Computed values

We ran DFT-r2SCAN on tetragonal YZn₁₁ (I4₁/amd) and found that its unit-cell volume is 729.6 Å³ and its number of atoms in the cell is 48.

When orthorhombic silicon ditelluride (Ibam) is calculated with DFT-HSE06, the volume of the conventional unit cell is 486.7 Å³ and the number of atoms in the cell is 12.

When WSe5 (P21) is calculated with r2SCAN+rVV10, the unit cell volume is 1789 Å³, the number of atoms in the cell is 72 and the volume per atom is 24.85 Å³.

When tetragonal EuS₄Tb₂ (I4̄2d) is calculated with DFT-r2SCAN, the volume of the unit cell (28 atoms) is 604.2 Å³ and the volume per atom is 21.58 Å³.

When cubic AgCl₆Rb₂Sc (Fm3̄m) is calculated with DFT-PBEsol, the unit cell volume is 1073 Å³, the number of formula units Z is 4 and the volume per atom is 26.82 Å³.

When Ba2Pt6SnSb (C2/m) is calculated with DFT-r2SCAN, the unit cell volume (20 atoms) is 481.4 Å³ and the volume per atom is 24.07 Å³.

When BiPO4 (P21/m) is calculated with r2SCAN+rVV10, the volume of the unit cell (Z = 2) is 159.2 Å³ and the volume per atom is 13.27 Å³.

When tetragonal lead indium tantalate (P4/mmm) is calculated with MACE-MPA-0 (machine-learned potential), the cell volume V is 143.1 Å³ and the number of atoms in the cell is 10.